Computed values

IrSb in P63/mmc; r2SCAN; unit-cell volume: 78.16 Å³; number of formula units Z: 2